Computed values

Calculations on monoclinic As$_3$GeSi$_2$ (space group C2/m) with r2SCAN+rVV10 yield a C46 of 17.7 GPa. Calculations on triclinic NbO$_5$Se (space group P1) with r2SCAN+rVV10 yield a C11 of 86.5 GPa, a C12 of 19.8 GPa, a C13 of 22.4 GPa, a C22 of 60.8 GPa, a C23 of 36.3 GPa and a C33 of 156 GPa. With DFT (r2SCAN), we obtain for ThCr2Si2-type Co$_2$P$_2$Pr a C11 of 281 GPa, a C12 of 52.4 GPa, a C13 of 94.6 GPa, a C33 of 96.9 GPa, a C44 of 83.5 GPa and a C66 of 94.4 GPa. With DFT (r2SCAN), we obtain for TaNb6Al (space group Pm-3) a C11 of 270 GPa, a C12 of 128 GPa and a C44 of 64.4 GPa. With r2SCAN+U, we obtain for MnFe2Ti3(PO4)6 (space group P1) a C24 of -13.5 GPa, a C25 of -3.6 GPa, a C26 of -20.7 GPa, a C34 of -6.6 GPa, a C35 of -14.5 GPa and a C36 of -5.8 GPa. With r2SCAN+rVV10, we obtain for orthorhombic SScTe (space group Cmcm) a C44 of 13.6 GPa, a C55 of 28.1 GPa and a C66 of 20.2 GPa. With DFT (r2SCAN), we obtain for tetragonal Au$_2$Ba$_5$Sb (space group I4/mcm) a C11 of 38.7 GPa, a C12 of 23.7 GPa, a C13 of 17.1 GPa, a C33 of 32.4 GPa, a C44 of 9.3 GPa and a C66 of 9.0 GPa. Calculations on trigonal LaSb$_3$Y$_2$ (space group P$\bar{3}$m1) with r2SCAN+rVV10 yield a C11 of 110 GPa, a C12 of 31.8 GPa, a C13 of 45.9 GPa, a C33 of 96.7 GPa, a C44 of 52.9 GPa and a C14 of 19.9 GPa. With DFT (r2SCAN), we obtain for trigonal Cs$_3$O$_8$ScV$_2$ (space group P$\bar{3}$m1) a C11 of 129 GPa, a C12 of 48.0 GPa, a C13 of 34.8 GPa, a C33 of 65.9 GPa, a C44 of 16.4 GPa and a C14 of -10.4 GPa. Calculations on monoclinic CLa$_2$Mn$_2$Si$_2$ (space group C2/m) with DFT (r2SCAN) yield a C44 of 75.5 GPa, a C55 of 36.1 GPa, a C66 of 56.9 GPa, a C15 of -5.7 GPa, a C25 of -2.8 GPa and a C35 of -30.8 GPa. Calculations on monoclinic Al$_3$BaMg$_9$ (space group C2/m) with DFT (r2SCAN) yield a C44 of 42.4 GPa, a C55 of 27.5 GPa, a C66 of 28.0 GPa, a C15 of 0.0 GPa, a C25 of -2.1 GPa and a C35 of 1.8 GPa. With DFT (r2SCAN), we obtain for orthorhombic Co$_5$IrW$_2$ (space group Amm2) a C44 of 146 GPa, a C55 of 117 GPa and a C66 of 116 GPa. Calculations on rhombohedral Ca$_2$I$_6$Pb (space group R$\bar{3}$m) with r2SCAN+rVV10 yield a C11 of 30.1 GPa, a C12 of 9.4 GPa, a C13 of 7.9 GPa, a C33 of 19.3 GPa, a C44 of 5.6 GPa and a C14 of -1.6 GPa. Calculations on orthorhombic Ag$_2$GeTe$_3$ (space group Cmc2$_1$) with r2SCAN+rVV10 and r2SCAN yield a C44 of 10.0 GPa, a C55 of 12.0 GPa and a C66 of 12.7 GPa. Calculations on orthorhombic PtSnSr (space group Pnma) with DFT (r2SCAN) yield a C44 of 44.0 GPa, a C55 of 26.4 GPa and a C66 of 24.9 GPa. Calculations on FeGa2S4 (space group P-3m1) with r2SCAN+rVV10 yield a C11 of 115 GPa, a C12 of 32.9 GPa, a C13 of 16.2 GPa, a C33 of 54.8 GPa, a C44 of 12.7 GPa and a C14 of -0.8 GPa. With DFT (r2SCAN), we obtain for monoclinic Ag$_2$Ba$_8$Pd (space group C2/m) a C46 of 1.7 GPa. Calculations on PrCuAl3 (space group I4mm) with DFT (r2SCAN) yield a C11 of 164 GPa, a C12 of 36.8 GPa, a C13 of 66.1 GPa, a C33 of 138 GPa, a C44 of 70.8 GPa and a C66 of 64.2 GPa. Calculations on hexagonal Fe$_3$SiV$_2$ (space group P6$_3$/mmc) with DFT (r2SCAN) yield a C11 of 362 GPa, a C12 of 82.4 GPa, a C13 of 50.3 GPa, a C33 of 322 GPa and a C44 of 77.8 GPa. With r2SCAN+rVV10, we obtain for monoclinic AgCd$_2$InS$_4$ (space group Cm) a C46 of -0.5 GPa. With DFT (r2SCAN), we obtain for orthorhombic Al$_5$Ba$_2$Zn$_3$ (space group Ibam) a C11 of 84.2 GPa, a C12 of 41.0 GPa, a C13 of 40.2 GPa, a C22 of 93.9 GPa, a C23 of 27.1 GPa and a C33 of 92.6 GPa. Calculations on rhombohedral Al$_2$Ca$_3$Mg$_7$ (space group R$\bar{3}$m) with DFT (r2SCAN) yield a C11 of 53.8 GPa, a C12 of 29.3 GPa, a C13 of 19.5 GPa, a C33 of 80.4 GPa, a C44 of 27.8 GPa and a C14 of 5.7 GPa. Calculations on orthorhombic CoSi$_2$Y (space group Cmcm) with DFT (r2SCAN) yield a C44 of 79.1 GPa, a C55 of 49.9 GPa and a C66 of 69.1 GPa. Calculations on tetragonal AuInIrMg (space group P4mm) with DFT (r2SCAN) yield a C11 of 184 GPa, a C12 of 101 GPa, a C13 of 107 GPa, a C33 of 135 GPa, a C44 of 34.2 GPa and a C66 of 70.6 GPa. Calculations on MnTa2S6 (space group C2/m) with r2SCAN+rVV10 yield a C46 of 0.3 GPa. Calculations on monoclinic Ba$_2$Cu$_2$HfS$_5$ (space group C2/m) with DFT (r2SCAN) yield a C44 of 29.6 GPa, a C55 of 35.8 GPa, a C66 of 42.4 GPa, a C15 of 2.4 GPa, a C25 of 1.5 GPa and a C35 of -2.8 GPa. With DFT (r2SCAN), we obtain for Fe2Al (space group Cmcm) a C44 of 42.4 GPa, a C55 of 126 GPa and a C66 of 127 GPa. Calculations on orthorhombic Co$_3$TiZn$_2$ (space group Cmmm) with DFT (r2SCAN) yield a C44 of 122 GPa, a C55 of 111 GPa and a C66 of 53.7 GPa. With DFT (r2SCAN), we obtain for YScGe2O7 (space group C2) a C46 of 29.2 GPa. Calculations on triclinic CaO$_{12}$Ti$_4$Y$_3$ (space group P1) with r2SCAN+U yield a C11 of 290 GPa, a C12 of 150 GPa, a C13 of 108 GPa, a C22 of 300 GPa, a C23 of 129 GPa and a C33 of 280 GPa. With DFT (r2SCAN), we obtain for Rh2PdPt6 (space group C2/m) a C46 of -62.2 GPa. Calculations on monoclinic CH$_4$LiO$_3$P (space group P2$_1$/c) with r2SCAN+rVV10 yield a C46 of -1.3 GPa.